r2SCAN gives BaAlSi (#129) a unit cell volume of 181.3 Å³, a number of atoms in the cell of 6 and a volume per atom of 30.22 Å³.

SevenNet-0 (machine-learned potential) gives BaSrB2S5 (#1) a unit cell volume (Z = 1) of 249.5 Å³.

EAM (force field) predicts that MgTaPd6 (P4/mmm) has a unit cell volume of 128.1 Å³, a number of atoms in the cell of 8 and a volume per atom of 16.02 Å³.

r²SCAN+rVV10 predicts that Ta5WSe3 (#59) has a unit cell volume (Z = 2) of 337.0 Å³.